The (0001) surface of BaCu2Ga (space group R-3m) was studied in r²SCAN, where its E_surf equals 0.76 J m-2. Within HSE, In4PAsSb2 (space group R3m) (external pressure of 0.5 GPa) is found to have a volume per atom of 30.7 Å^3/atom. Within HSE, ZrNbO3N (space group P21/c) (remark: without LO-TO splitting) is found to have a highest Γ-point phonon frequency of 839 cm-1. Within r²SCAN+SOC, holes in CaY2S4 (space group Pnma) is found to have an absolute Seebeck coefficient S(T = 300 K) at doping level N = 1e+18 cm⁻³ of 511 uV/K, an absolute Seebeck coefficient S(T = 300 K) at doping level N = 1e+19 cm⁻³ of 315 uV/K, an absolute Seebeck coefficient S(T = 300 K) at doping level N = 1e+20 cm⁻³ of 134 uV/K and an absolute Seebeck coefficient S(T = 300 K) at doping level N = 1e+21 cm⁻³ of 30 uV/K. Ba3RhNb4O15 (space group P4/mbm) (double counting: following, bands: pbesol, kelvin: 600) was studied in PBEsol+DMFT at 600 K, where its smaller of the magnetic-ion shares of the valence and conduction band edge states in DMFT, taken as 0 when no gap exists or a wide band sets it equals 0.00 %. Within r²SCAN, Fe2PdO5 (space group C2/c) is found to have a T_ord (mean field) of 827 K, a Curie-Weiss temperature θCW of -949 K, a magnon bandwidth W of 96 meV and a spin-wave velocity vsw (maximum) of 30 km s⁻¹. Within r²SCAN, the CaZrTeO6(0001) surface (space group P-31c) (terminated by a half layer of Ca, with 3 O beneath, from the bulk band edges) is found to have a surface ionisation energy of 6.28 eV. AgBSe2 (space group I-42d) was studied in r²SCAN, where its nearest-neighbour bond length d(B–Se) equals 2.09 Å and its nearest-neighbour bond length d(Ag–Se) equals 2.66 Å. Within LAK, YInCu2O2Se2 (space group P4mm) (remark: doubtful: it includes the strain energy of another functional's geometry) is found to have an enthalpy of formation of -1.49 eV/atom. Within r²SCAN, nickel (Ni) (space group P6_3/mmc) is found to have a μ_0M_s of 0.81 T and a spin polarisation at the Fermi level of -78 %. Experiment gives Ni (Fm-3m) a saturation magnetisation of 0.608 T (288 K). Within r²SCAN, SrAgZnAl2 (space group Imm2) is found to have a Vzz at the Zn nucleus of 1.88 ×10²¹ V/m², an EFG asymmetry (Zn) of 0.11, a Zn quadrupolar coupling magnitude of 5.55 MHz and a highest Zn NQR frequency of 1.66 MHz. Within PET-OMat-S (machine-learned potential), VCu2Ge (space group I4/mmm) is found to have an enthalpy of formation of 0.07 eV/atom. Within r²SCAN+U, Zr11VO24 (space group P1) is found to have a μ_0M_s of 0.028 T. ZrTi5S8 (space group Cmmm) was studied in MACE-MPA-0 (machine-learned potential), where its volume per atom equals 16.9 Å^3/atom. Within HSE, W2IrNiCu2Al2 (space group P-4m2) is found to have a calculated bandgap energy of 0.00 eV. Within r²SCAN+rVV10, K2SbAs (space group Amm2) is found to have an electronic density of states N(EF) with SO coupling of 0.23 per eV per atom. CH2HgN5 (space group P2_1/c) was studied in r²SCAN+rVV10, where its hole eff. mass (18° from a) equals 0.79 m₀, its hole eff. mass (b direction) equals 1.3 m₀ and its effective mass of holes at 18° to the ab-plane normal equals 9.3 m₀. Na3Ce2NpN6 (space group C2/m) was studied in r²SCAN, where its conduction-band effective mass at 2° from the c axis equals 11 m₀. Ca5Ni2Sb (space group I4/mcm) was studied in r²SCAN, where its average volume of calcium atoms by Bader partitioning equals 17.0 Å3, its average volume of nickel atoms by Bader partitioning equals 36.8 Å3 and its average volume of antimony atoms by Bader partitioning equals 57.8 Å3. Ag2CuPtO4 (space group P2/m) was studied in r²SCAN, where its formation energy relative to the convex hull equals 0.0 meV atom⁻¹, its cohesive energy of the solid equals 3.84 eV/atom, its D_calc equals 8.50 g/cm3 and its formation energy per atom including spin-orbit coupling equals -0.514 eV/atom. CuAg2Zn4 (space group P1) was studied in r²SCAN, where its volume per atom equals 14.6 Å^3/atom. Within r²SCAN, Sr2Mg3Ga2 (space group C2/m) is found to have a CIE 1976 lightness of 82, a redness (a*) of 1, a b* value of 3 and a CIELAB chroma C* of 3. SrCu3O4 (space group P4/mmm) was studied in GGA-PBEsol, where its bulk modulus K equals 94 GPa. CaMg2AgIn4 (space group R-3m) was studied in r²SCAN, where its plasma frequency equals 5.73 eV, its rms Fermi velocity ⟨v_F²⟩^(1/2) equals 8.68 ×10⁵ m/s, its ρ0λ product equals 14.0 ×10⁻¹⁶ Ω m², its plasma frequency along the direction where it is lowest equals 5.14 eV, its largest principal plasma frequency equals 6.01 eV and its ρ0λ along the best axis equals 13.0 ×10⁻¹⁶ Ω m².